| formula | symmetry | case | method | E_form [eV/atom] | measured |
|---|---|---|---|---|---|
| Li7Lu3Ir2 | P4/mmm | - | r2SCAN meta-GGA | -0.34 | - |
| GaAsO3 | No. 2 | - | r2SCAN+rVV10 | -1.65 | - |
| antifluorite potassium hexachloroplatinate(IV) | - | - | r2SCAN meta-GGA | -1.46 | formation enthalpy = -299.5 kcal/mol (298 K) |
| intermetallic Gd6PdAl2 | No. 71 | - | r2SCAN meta-GGA | -0.37 | - |
| YScSe2 (yttrium scandium selenide) | No. 164 | - | DFT (PBEsol) | -1.74 | - |
| ordered inverse spinel Mg2MnO4 | - | - | r2SCAN+U | -2.60 | - |
| Ra2TiO4 (radium titanium oxide) | No. 63 | - | r2SCAN+rVV10 | -3.22 | - |
| CsSiPTe | No. 5 | - | r2SCAN+rVV10 | -0.55 | - |
| Li3ZnScS4 (lithium zinc scandium sulfide) | No. 6 | - | DFT (PBEsol) | -1.37 | - |
| K2MnI4 | P21/m | - | r2SCAN+U+rVV10 | -1.31 | - |
| Ti2HfCN2 | No. 139 | - | PET-OMAD-S (machine-learned potential) | -1.60 | - |
| CdBr2Cl4 | No. 10 | - | DFT (PBE) | -0.48 | - |
| CsCuZnSe2 (cesium copper zinc selenide) | No. 87 | - | r2SCAN meta-GGA | -0.81 | - |
| ScVFe4Si4 (scandium vanadium iron silicide) | No. 26 | - | r2SCAN meta-GGA | -0.44 | - |
| 8H-silicon carbide | - | started as P63mc (form 2) | DFT (PBEsol) | -0.27 | SiC (β, cubic, F-43m): formation enthalpy = -65.3 kJ/mol, or -0.338 eV/atom (298 K) |
| GdNiAl | P-62m | - | r2SCAN meta-GGA | -0.55 | - |
| Cs2GeI3Br | No. 36 | - | r2SCAN+rVV10 | -1.25 | - |
| B19 VPt | - | - | r2SCAN meta-GGA | -0.68 | - |
| Cs4LuSc3O8 (cesium lutetium scandium oxide) | No. 19 | - | r2SCAN meta-GGA | -2.90 | - |
| MnW2O7 (manganese tungsten oxide) | No. 148 | - | DFT (PBE) | -2.01 | - |
| NaB2N2 | No. 26 | - | r2SCAN+rVV10 | -1.04 | - |
| delafossite AgRhO2 | - | - | r2SCAN meta-GGA | -0.72 | - |
| MgNi11H6 (magnesium nickel hydride) | No. 164 | - | DFT (PBE) | -0.01 | - |
| intermetallic VMn6Ir6 | No. 65 | - | r2SCAN meta-GGA | -0.41 | - |
| intermetallic TaRuCo2 | No. 123 | - | DFT (PBE) | -0.21 | - |
| HoAg2In | Fm-3m | - | r2SCAN meta-GGA | -0.41 | - |
| CsZnAs | P63/mmc | - | r2SCAN+rVV10 | -0.57 | - |
| In(OH)3 | Cc | - | r2SCAN+rVV10 | -1.40 | In(OH)3 (cubic, Im-3): formation enthalpy = -916 kJ/mol |
| BiCdS2Cl | No. 62 | - | r2SCAN+rVV10 | -0.84 | - |
| RbGd2CuS4 (rubidium gadolinium copper sulfide) | No. 63 | - | r2SCAN+rVV10 | -1.91 | - |
| CsRb2LuF6 (cesium rubidium lutetium fluoride) | No. 7 | - | r2SCAN meta-GGA | -3.55 | - |
| K2GaAlTe4 (potassium gallium aluminum telluride) | No. 121 | - | r2SCAN+rVV10 | -0.78 | - |